Within r2SCAN, a (100)-oriented surface of olivine ZnTm₂S₄ (outermost layer Tm, subsurface 2 S) is found to have an outward relaxation of surface Tm atoms relative to the slab center of -1.56 Å.
C₁₀H₁₄Cd₂Cl₄CuN₄O₈ (P-1, no. 2) was studied in r2SCAN+rVV10, where its E_VBM − E_VBM(opposite spin) equals 0.38 eV and its fully spin-polarised energy range at the bottom of the conduction band equals 0.37 eV.
Au₂Pd₃Sc₂ (C2/m, no. 12) was studied in r2SCAN, where its C_abs/V of a small sphere in water (400–700 nm) equals 13 μm²/μm³ and its C_abs/V of a small sphere in water (700–1350 nm) equals 6.4 μm²/μm³.
As₂P (C2/m, no. 12) was studied in r2SCAN+rVV10, where its distance to the convex hull equals 68 meV per atom, its atomisation energy per atom equals 3.16 eV/atom and its ρ equals 3.90 g/cc.
Within r2SCAN, GaLaF₆ (Fm-3m, no. 225) is found to have a shear modulus of 30.5 GPa, a tensile modulus of 81.7 GPa, a Poisson coefficient of 0.34, a ρ of 3.57 g/cc, a hydrostatic bulk modulus of 84.7 GPa and an AU of 7.7.
YIn3Se4 (R-3m) was studied in r2SCAN+rVV10, where its average vibrational frequency of the yttrium atoms equals 143 1/cm, its average vibrational frequency of the indium atoms equals 70 1/cm and its average vibrational frequency of the selenium atoms equals 119 1/cm.
B₃N₂P (C222, no. 21) (under an applied pressure of 1.5 GPa) was studied in r2SCAN, where its longest B–neighbour distance in the first coordination sphere equals 1.844 Å and its volume change equals -0.549 %.
Within r2SCAN, a Re_Si center in glassy Si₃₃.₃₃O₆₆.₆₇ (at.%) (site-averaged) (remark: the same calculation in HSE06 failed its lab check; a learned potential made the glass) is found to have a (+/2+) double donor level above the valence band of 0.52 eV, a (0/+) donor level above the valence band of 2.81 eV and an acceptor ionization energy (-/0) of 4.60 eV.
NbNi2 (Immm) was studied in r2SCAN, where its DOS near EF (about ±0.2 eV) equals 0.692 states/eV per atom and its Fermi-surface average of vF equals 3.760 10⁵ m/s.
Zr8N7 (C2/m) was studied in r2SCAN (remark: metallic, and in good metals electrons carry most of the heat), where its bulk modulus divided by modulus of rigidity equals 1.77, its longitudinal speed of sound equals 7.64 km s⁻¹, its sound velocity vT (shear mode) equals 4.34 km s⁻¹, its mean sound speed equals 4.83 km s⁻¹, its Debye temperature TD equals 613 K and its amorphous limit of the lattice thermal conductivity equals 1.7 W/m·K.
sigma-nickel diphosphate (calculated at 600 K) was studied in r2SCAN+U, where its lattice thermal conductivity equals 2.1 W/m·K, its κL (isotopically pure) equals 2.1 W/m·K, its lattice thermal conductivity κL for 100 nm grains equals 1.8 W/m·K, its lattice thermal diffusivity αL equals 0.61 mm²/s, its constant-volume heat capacity equals 3.43 MJ/(m³ K) and its heat-capacity-weighted anharmonic phonon linewidth as a percentage of frequency equals 7.5.
Al₃Fe₁₄Dy₂ (R-3m, no. 166) was studied in r2SCAN, where its density of states at the Fermi level equals 0.85 per eV per atom.
BaScBS4 (P21/m) was studied in r2SCAN, where its average QTAIM atomic volume of Ba equals 26.1 Å3, its average QTAIM atomic volume of Sc equals 10.6 Å3, its average QTAIM atomic volume of B equals 3.6 Å3 and its average QTAIM atomic volume of S equals 26.8 Å3.
Within r2SCAN, La2ZnGa (Fm-3m) is found to have a La 5d PDOS per atom integrated over occupied states of 2.4, a normalized first moment of the occupied La 5d projected density of states about EF of -1.69 eV, a La 4f PDOS per atom integrated over occupied states of 0.2, a normalized first moment of the occupied La 4f projected density of states about EF of -0.96 eV, a Zn 3d PDOS per atom integrated over occupied states of 9.9 and a normalized first moment of the occupied Zn 3d projected density of states about EF of -7.27 eV.
Sc3C2 (R-3m) was studied in HISS (remark: without LO-TO splitting), where its highest Γ-point phonon frequency equals 655 1/cm.
Within r2SCAN+rVV10 with HSE06 band edges, a film of BaSnO₃(100) on PdS(001) is found to have a valence band offset of BaSnO₃ with respect to PdS of -1.28 eV and a conduction band offset of BaSnO₃ with respect to PdS of 0.427 eV.
Within r2SCAN, Li5RuO5 (C2/m) is found to have a magnetic moment per atom of 0.00 Bohr magnetons per atom.
Ga₂FeSe₃S (P1, no. 1) was studied in r2SCAN shifted to the HSE06 gap, where its E_onset (direct absorption, α = 1/μm) equals 2.81 eV, its theoretical offset of the absorption onset above the band gap equals 0.17 eV, its E_onset (direct absorption, α = 10/μm) equals 4.01 eV, its direct contribution to the absorption coefficient at 589 nm equals 0.00 per μm and its limiting efficiency of a 0.5-micrometre-thick solar cell based on the direct absorption spectrum equals 5.9 %.
Within HSE06 + spin-orbit coupling, hole carriers in ScKH₂As₂O₈ (C2/c, no. 15) (remark: The holes are so heavy that they may hop rather than move in bands, which the calculation assumes) is found to have a S at carrier concentration 1e+18 cm⁻³ and T = 900 K of 880 uV/K, a S at carrier concentration 1e+19 cm⁻³ and T = 900 K of 681 uV/K, a S at carrier concentration 1e+20 cm⁻³ and T = 900 K of 483 uV/K and a S at carrier concentration 1e+21 cm⁻³ and T = 900 K of 285 uV/K.
Within r2SCAN shifted to the HSE06 gap, VBi₂₅O₄₀ (C2, no. 5) is found to have an E_onset (direct absorption, α = 1/μm) of 3.62 eV, a theoretical offset of the absorption onset above the band gap of 0.66 eV, an E_onset (direct absorption, α = 10/μm) of 3.95 eV, a direct contribution to the absorption coefficient at 589 nm of 0.00 per μm and a limiting efficiency of a 0.5-micrometre-thick solar cell based on the direct absorption spectrum of 1.2 %.
A Ti_Al center in theta-aluminium oxide (C2/m, no. 12) (Wyck. 4i, x/a = 0.34, y/b = 0, z/c = 0.18) was studied in r2SCAN with HSE06 band edges, where its luminescence band width at 300 K for capture of a hole by the defect with charge 0 equals 0.76 eV.
Within PBEsol+DMFT, Pt₇Mn₃ (C2/m, no. 12) (-1% strain applied along the [010] axis) is found to have a largest local d moment surviving at long times in the paramagnet of 3.936 μ_B and a highest instantaneous on-site magnetic moment of the d electrons of 4.040 μ_B.
Within r2SCAN, Fr₂GeB₄O₉ (C2, no. 5) is found to have a V/N of 14.9 Å3/atom.
SnPt₃La₂ (P6₃/mmc, no. 194) was studied in r2SCAN, where its principal EFG component Vzz at the La site equals -4.03 ×10²¹ V/m², its EFG asymmetry parameter η at the La site equals 0.00, its absolute value of eQV_zz/h at the lanthanum nucleus equals 20.1 MHz, its highest ν_NQR(La) equals 4.30 MHz, its principal EFG component Vzz at the Sn site equals 11.3 ×10²¹ V/m² and its EFG asymmetry parameter η at the Sn site equals 0.00.